Computed values

With DFT-r2SCAN, we obtain for Rb₆TeO₆ in R-3 an ab-plane effective electron mass of 0.45 m0 and an electron effective mass m_e* along the c direction of 0.49 m0.
With r²SCAN+rVV10, we obtain for KNi(N2HS2)(CN)2 in P21/c a conduction-band effective mass at 5° from the normal to the (001) plane of 0.68 m0 and a m_e* (5° from [100]) of 8.1 m0.
Calculations on C₆H₁₀O₆ in C2 with r²SCAN+rVV10 yield an effective electron mass in the b direction of 8.4 m0 and an electron effective mass m_e* at 10° from c of 18 m0.
Calculations on Sn₄Sr₄O₁₁ in P1 with DFT-r2SCAN yield a m_e* (12° from [100]) of 0.39 m0, an electron effective mass m* along a direction tilted 13° from the reciprocal axis b* of 0.83 m0 and a conduction-band effective mass at 4° from the normal to the (001) plane of 2.5 m0.
With DFT-r2SCAN, we obtain for TiY₂BaN₄ in Cmcm an electron effective mass m_e* along the c direction of 0.40 m0, an effective electron mass in the b direction of 0.41 m0 and an electron effective mass m_e* along the a direction of 0.50 m0.
With DFT-r2SCAN, we obtain for Ru₂BaXe₅F₂₂ in Fmmm an electron effective mass m_e* along the a direction of 35 m0.
With r²SCAN+rVV10, we obtain for C32H26N2O2S4 in P-1 an electron effective mass m_e* at 7° from c of 3.2 m0, a m_e* at 2° from b of 11 m0 and an electron effective mass at 7° from the normal to the bc plane of 36 m0.
Calculations on CsCdMnCl6 in C2 with r²SCAN+U+rVV10 yield an effective electron mass in the b direction of 5.9 m0, an effective electron mass m*_e (∥ [101]) of 6.1 m0 and an electron effective mass along an axis tilted 8 degrees from [10−1] of 45 m0.
Calculations on Rb2HoYS4 in P2/m with r²SCAN+rVV10 yield a conduction-band effective mass at 5° from the normal to the (001) plane of 0.69 m0 and an effective mass of electrons in the plane perpendicular to that direction of 0.51 m0.
Calculations on In₃AsTe₃ in Cm with r²SCAN+rVV10 yield an effective electron mass in the b direction of 0.057 m0, an electron effective mass m_e* at 2° from c of 0.094 m0 and an electron effective mass at 2° from the normal to the bc plane of 0.12 m0.
With DFT-r2SCAN, we obtain for NaIrS₂O₈ in C2/m an effective electron mass in the b direction of 0.66 m0 and a m_e* (3° from [100]) of 19 m0.
With DFT-r2SCAN, we obtain for AgOF in P-1 an electron effective mass along an axis tilted 18 degrees from [111] of 1.9 m0, a m_e* (27° from [100]) of 2.5 m0 and an electron effective mass along an axis tilted 26 degrees from [01−1] of 5.9 m0.
Calculations on C3H5BrCuN3S in P21/c with r²SCAN+rVV10 yield a conduction-band effective mass at 2° from the normal to the (001) plane of 1.6 m0, an effective electron mass in the b direction of 3.1 m0 and a m_e* (2° from [100]) of 14 m0.
Calculations on Cs2Tl4O7 in P-31m with DFT-r2SCAN yield an ab-plane effective electron mass of 0.19 m0 and an electron effective mass m_e* along the c direction of 0.16 m0.
With r²SCAN+rVV10, we obtain for SnAg₂K₂Se₄ in P2/c an electron effective mass perpendicular to the bc plane of 0.15 m0, an electron effective mass m_e* along the c direction of 0.31 m0 and an effective electron mass in the b direction of 0.39 m0.
With DFT-r2SCAN, we obtain for Am₃ScO₆ in R-3 an ab-plane effective electron mass of 9.9 m0 and an electron effective mass m_e* along the c direction of 6.6 m0.
Calculations on ZnNa₂Si₂O₆ in C2/c with DFT-r2SCAN yield an effective electron mass in the b direction of 0.47 m0, an electron effective mass along an axis tilted 21 degrees from [101] of 0.48 m0 and an electron effective mass along an axis tilted 5 degrees from [10−1] of 0.51 m0.
With r²SCAN+rVV10, we obtain for DyAgCsCl₅ in C2/c an electron effective mass along an axis tilted 8 degrees from [101] of 0.44 m0, an effective electron mass in the b direction of 0.60 m0 and an electron effective mass along an axis tilted 17 degrees from [10−1] of 0.94 m0.
With r²SCAN+rVV10, we obtain for Tl2TiS3 in P21/m an effective electron mass in the b direction of 0.77 m0, an electron effective mass along an axis tilted 5 degrees from [10−1] of 2.8 m0 and an electron effective mass along an axis tilted 10 degrees from [101] of 13 m0.
Calculations on K2PuI4Br2 in C2/m with r²SCAN+rVV10 yield a m_e* (6° from [100]) of 48 m0.
Calculations on RhCdLa₂O₆ in P2₁/c with DFT-r2SCAN yield an effective electron mass in the b direction of 4.1 m0, a m_e* (16° from [100]) of 7.2 m0 and a conduction-band effective mass at 16° from the normal to the (001) plane of 29 m0.
Calculations on Ti₂Fe₄BaO₁₁ in C2/c with r²SCAN+U yield an effective electron mass in the b direction of 2.3 m0, an electron effective mass along an axis tilted 17 degrees from [101] of 3.5 m0 and an electron effective mass along an axis tilted 25 degrees from [10−1] of 5.1 m0.
Calculations on PtCa₂BaO₅ in Immm with DFT-r2SCAN yield an electron effective mass m_e* along the a direction of 0.12 m0, an electron effective mass m_e* along the c direction of 3.6 m0 and an effective electron mass in the b direction of 4.9 m0.
With r²SCAN+rVV10, we obtain for C₁₃H₁₈O₆ in C2 an electron effective mass m_e* along the c direction of 4.4 m0.